{"formula": "NaLiScSbS₄", "sg": "P2/m", "xc": "LDA", "cell volume [Å³]": 152.7, "number of formula units Z": 1}
{"formula": "NbCo₄Au", "sg": "F4̄3m", "xc": "r2SCAN", "cell volume (Z = 4) [Å³]": 308.9}
{"formula": "HfZrCdAg", "sg": "P4mm", "xc": "PET-MAD-S 1.6 (machine-learned potential)", "remark": "doubtful: it relaxed to a cell whose proportions differ from the given one's by over 8%", "cell volume (Z = 1) [Å³]": 82.55}
{"formula": "Ca3SnO4", "sg": "P21/c", "xc": "r2SCAN", "cell volume (Z = 4) [Å³]": 523.2}
{"formula": "La₂Ru₂Al", "sg": "C2/c", "xc": "HSE06", "cell volume (Z = 4) [Å³]": 440.6}
{"formula": "fluorite-type PtGa₂", "sg": "Fm3̄m", "xc": "PW91", "cell volume [Å³]": 218.2, "number of atoms in the cell": 12}
{"formula": "TiCo₄Pt", "sg": "F4̄3m", "xc": "r2SCAN", "remark": "doubtful", "cell volume (24 atoms) [Å³]": 296.0}
{"formula": "NiFe", "sg": "P6̄m2", "xc": "EAM (force field)", "cell volume (2 atoms) [Å³]": 21.26}